Simulation summary

1. Ta₂O₅ (C2/m): r2SCAN elastic modulus c44 21.4 GPa, elastic modulus c55 53.4 GPa, elastic modulus c66 39.4 GPa, elastic modulus c15 74.9 GPa, elastic modulus c25 18.8 GPa, elastic modulus c35 55.7 GPa
2. Na2ZnCl4 (Pnma): r2SCAN r.m.s. amplitude of vibration of chlorine parallel to the a axis at 298 K 0.170 Å, square root of the b-axis mean-square displacement of Cl at 298 K 0.169 Å, Cl c-axis RMS displacement at 298 K 0.150 Å